First-principles data

compound & space group & functional & remark & result \\
\hline
rock-salt RbI & Fm-3m & RPBE & - & unit-cell volume 451.6 Å³; number of formula units Z 4 \\
trigonal Cs$_2$TlPb$_3$I$_9$ & P-3m1, no. 164 & PET-OMAD-S (machine-learned potential) & - & unit cell volume 725.3 Å³; number of formula units Z 1; volume per atom 48.36 Å³ \\
monoclinic Ag$_2$AlInSe$_4$ & C2, no. 5 & GGA-PBEsol & - & cell volume 410.5 Å³; number of formula units Z 2; volume per atom 25.66 Å³ \\
orthorhombic Nb$_4$Pd & Fmmm, no. 69 & r²SCAN & - & conventional cell volume 345.6 Å³; number of atoms in the cell 20 \\
orthorhombic TaNb$_2$Si$_6$ & C222, no. 21 & r2SCAN+rVV10 & - & unit cell volume 259.9 Å³; number of formula units Z 2 \\
triclinic InAl$_2$GaP$_2$Sb$_2$ & P1, no. 1 & GGA-PBEsol & - & volume of the conventional unit cell (8 atoms) 203.7 Å³ \\
orthorhombic Ti$_2$CdSi & Imma, no. 74 & r²SCAN & - & volume of the unit cell (Z = 8) 522.3 Å³ \\
trigonal TiSi$_4$TaC$_6$ & P3m1, no. 156 & GGA-PBEsol & - & volume of the unit cell 136.3 Å³; number of atoms in the cell 12; volume per atom 11.36 Å³ \\
B2 ZrCo & - & LDA & doubtful & conventional cell volume 29.86 Å³; number of atoms in the cell 2 \\
BaTiIrIn & F-43m & GGA-PBEsol & - & conventional cell volume 329.9 Å³; number of formula units Z 4 \\
triclinic Na$_2$HgAuBr$_6$ & P1, no. 1 & r2SCAN+rVV10 & - & unit cell volume 294.7 Å³; number of formula units Z 1 \\
rhombohedral PtNi$_3$Si$_8$ & R-3m, no. 166 & MACE-MPA-0 (machine-learned potential) & - & cell volume V (hexagonal axes) 512.2 Å³; number of atoms in the cell 36 \\
tetragonal Ag$_8$In & I4/mmm, no. 139 & SOGGA11 & - & cell volume 343.5 Å³; number of atoms in the cell 18 \\
tetragonal FeCo$_3$ & P4/mmm, no. 123 & WC & - & conventional cell volume 42.94 Å³; number of atoms in the cell 4 \\
rhombohedral Al2GaInN4 & R3m & LDA & - & volume of the unit cell (hexagonal axes) 279.3 Å³; number of formula units Z 3 \\
tetragonal Sr$_2$ZnN$_2$ & I4/mmm, no. 139 & PET-OMat-S (machine-learned potential) & - & cell volume 194.6 Å³; number of formula units Z 2; volume per atom 19.46 Å³ \\